Within rev-vdW-DF2, a freestanding sheet of 2H-WTe₂ in P6₃/mmc (3L) is found to have a cleavage energy of 0.4 J m⁻².